Ag2GaTe3 (Cc)
functional: r²SCAN, harmonic
r2SCAN first phonon gap ω_top/ω_bottom (no gap = 1): 1.19
r2SCAN zero-point vibrational energy: 19.9 meV atom⁻¹
lattice vibrational entropy (r2SCAN, T = 298 K): 277.8 J/(mol K)